Calculated properties

When 3R-NbS2 [No. 160] is calculated with PBE+D3(BJ), the cell volume V (hexagonal axes) is 166.3 Å³, the number of atoms in the cell is 9 and the volume per atom is 18.48 Å³.
When HfCaF6 [No. 225] is calculated with r2SCAN, the cell volume V (Z = 4) is 615.0 Å³.
When PbBiO2Cl [Cmcm] is calculated with r2SCAN+rVV10, the cell volume V (20 atoms) is 385.2 Å³.
We ran r2SCAN on Zn2AuEuGe [No. 42] and found that its cell volume V (Z = 4) is 396.6 Å³.
We ran r2SCAN on Y5Si2B8 [No. 127] and found that its cell volume V is 425.4 Å³ and its number of formula units Z is 2.
When Bi2Te5 [C2/m] is calculated with vdW-DF2, the cell volume V (Z = 2) is 591.3 Å³.
We ran r2SCAN+U on VCa2O4 [No. 122] and found that its cell volume V is 416.9 Å³ and its number of formula units Z is 4.
We ran r2SCAN on SrGeSeO6 [No. 149] and found that its cell volume V (Z = 1) is 113.3 Å³ and its volume per atom is 12.59 Å³.
When Si5GeN8 [No. 6] is calculated with PET-OMAD-S (machine-learned potential), the cell volume V is 151.0 Å³ and the number of formula units Z is 1.
We ran r2SCAN on Hg2Ge2AsP3 [No. 5] and found that its cell volume V (16 atoms) is 369.6 Å³ and its volume per atom is 23.10 Å³.
We ran r2SCAN+rVV10 on cubic GaAs and found that its cell volume V (8 atoms) is 180.0 Å³.
We ran PET-OMat-S (machine-learned potential) on NiPt5GeSi2 [No. 119] and found that its cell volume V is 283.5 Å³, its number of formula units Z is 2 and its volume per atom is 15.75 Å³.